Computed values

ZrNbTe4 [C2/m, monoclinic] was studied in vdW-DF3-opt2, where its unit cell volume (12 atoms) equals 331.3 Å³ and its volume per atom equals 27.61 Å³.

TcSb2O5 [C2/m, monoclinic] was studied in r2SCAN meta-GGA, where its volume of the unit cell (32 atoms) equals 518.7 Å³.

Within DFT (PBEsol), Heusler TiRu2Al [Fm-3m, cubic] is found to have a unit cell volume of 218.6 Å³, a number of formula units Z of 4 and a volume per atom of 13.66 Å³.

Within r2SCAN meta-GGA, Mg3Pt2Al4 [C2/m, monoclinic] is found to have a volume of the conventional unit cell of 305.0 Å³ and a number of formula units Z of 2.

ordered Sn0.25Ge0.75 [R3m, rhombohedral] was studied in GFN1-xTB (tight binding), where its volume of the unit cell (hexagonal axes) equals 314.2 Å³, its number of atoms in the cell equals 12 and its volume per atom equals 26.18 Å³.

Within r²SCAN+U, Fe2MoO6 [C2, monoclinic] is found to have a cell volume V of 316.3 Å³, a number of formula units Z of 2 and a volume per atom of 17.57 Å³.

Zr12Al3Sb [Pmmm, orthorhombic] was studied in r2SCAN meta-GGA, where its unit cell volume equals 344.3 Å³, its number of atoms in the cell equals 16 and its volume per atom equals 21.52 Å³.

Mg(ClO2)2 [P-1, triclinic] was studied in r²SCAN+rVV10, where its unit cell volume equals 198.4 Å³ and its number of formula units Z equals 2.

NiAgCu2In2 [P3m1, trigonal] was studied in HSEsol, where its unit cell volume equals 89.89 Å³ and its number of formula units Z equals 1.

Within MS-B86bl, CoPd3Zr2Si4 [C222] is found to have a volume of the unit cell (Z = 2) of 304.7 Å³.

Cs2ZnSi [Cmcm, orthorhombic] was studied in r2SCAN meta-GGA, where its unit cell volume equals 609.6 Å³ and its number of formula units Z equals 4.

Within SevenNet-l3i5 (machine-learned potential), Hf2Nb2CrC5 [R3m, rhombohedral] is found to have a cell volume V (hexagonal axes, Z = 3) of 339.6 Å³.

Within DFT (PBEsol), Bi2Sn3As6 [R3m, rhombohedral] is found to have a unit cell volume (hexagonal axes) of 811.7 Å³ and a number of formula units Z of 3.

Within r2SCAN meta-GGA, Ni2Ga2Sn [P-3m1] is found to have a cell volume V (5 atoms) of 75.86 Å³ and a volume per atom of 15.17 Å³.

Within revPBE, CdZnS2 [P-4m2, tetragonal] is found to have a unit cell volume of 94.07 Å³ and a number of formula units Z of 1.

K2(O2)Cl2 [P-3m1] was studied in r²SCAN+rVV10, where its cell volume V (6 atoms) equals 156.0 Å³.

LaVO4 [Cmcm, orthorhombic] was studied in r2SCAN meta-GGA, where its unit-cell volume (Z = 4) equals 360.7 Å³.

Within r2SCAN meta-GGA, Sc3MnC3 [Cmcm] is found to have a cell volume V of 369.6 Å³, a number of atoms in the cell of 28 and a volume per atom of 13.20 Å³.

Within DFT (PBEsol), AgCdHgGaTe4 [I-4, tetragonal] is found to have a conventional cell volume of 512.3 Å³, a number of atoms in the cell of 16 and a volume per atom of 32.02 Å³.

Ca6GeO8 [Fm-3m] was studied in DFT (PBEsol), where its unit-cell volume (Z = 4) equals 820.1 Å³ and its volume per atom equals 13.67 Å³.

RbNa2YCl6 [R3, rhombohedral] was studied in r2SCAN meta-GGA, where its cell volume V (hexagonal axes) equals 868.3 Å³ and its number of atoms in the cell equals 30.

KCu2CoF7 [C2/c, monoclinic] was studied in PBE+U, where its unit cell volume equals 623.0 Å³ and its number of atoms in the cell equals 44.

Within SOGGA, Zn2SiO4 [P-3m1, trigonal] is found to have a volume of the unit cell (14 atoms) of 148.4 Å³.

ordered Pd4Se0.5S0.5 [P-4, tetragonal] was studied in DFT (PBEsol), where its unit cell volume equals 148.9 Å³ and its number of atoms in the cell equals 10.